Computed values

Al2PSb (space group Pmc21, orthorhombic) | PET-OMat-S (machine-learned potential) | unit cell volume 200.9 Å³ | number of formula units Z 2 | volume per atom 25.11 Å³
L11 PdPt | MACE-MPA-0 (machine-learned potential) | unit cell volume (hexagonal axes) 92.71 Å³ | number of formula units Z 3
NaCaSb (space group P4/nmm) | r2SCAN | cell volume V (6 atoms) 175.7 Å³
magnesium aluminum indium selenide MgAlInSe4 (space group Imma, orthorhombic) | PBEsol | unit cell volume 667.7 Å³ | number of atoms in the cell 28
barium tantalum fluoride BaTa2F6 (space group P-31m, trigonal) | optPBE-vdW | cell volume V 138.5 Å³ | number of formula units Z 1
Ga2GeO5 (space group P-1, triclinic) | r2SCAN+rVV10 | volume of the conventional unit cell 334.4 Å³ | number of atoms in the cell 32
Ca(N2H4)2(BH4)2 (space group C2/m, monoclinic) | r2SCAN+rVV10 | cell volume (Z = 2) 359.7 Å³
barium palladium oxide BaPdO3 (space group P6322, hexagonal) | r2SCAN | volume of the unit cell 170.7 Å³ | number of atoms in the cell 10
double perovskite Ba2ZnMoO6 | r2SCAN | volume of the unit cell (Z = 4) 534.9 Å³ | volume per atom 13.37 Å³
molybdenum phosphide MoP2 (space group Pa-3, cubic) | vdW-DF-cx | cell volume V 210.9 Å³ | number of atoms in the cell 12
intermetallic MoPt3 (space group I4/mmm, tetragonal) | r2SCAN | unit cell volume (Z = 2) 121.6 Å³
moschelite (HgI) (space group I4/mmm, tetragonal) | LDA | unit cell volume (8 atoms) 256.8 Å³
Lu2Zr2O7 pyrochlore | r2SCAN | cell volume V 1129 Å³ | number of atoms in the cell 88
Pb3GeO8 (space group R-3, rhombohedral) | HISS+SOC | cell volume (hexagonal axes, 36 atoms) 400.3 Å³ | volume per atom 11.12 Å³
aluminum vanadium oxide AlVO4 (space group P2/c, monoclinic) | r2SCAN | conventional cell volume 109.2 Å³ | number of formula units Z 2
magnesium tin oxide MgSn3O4 (space group Cm, monoclinic) | SevenNet-l3i5 (machine-learned potential) | cell volume (Z = 2) 290.5 Å³ | volume per atom 18.16 Å³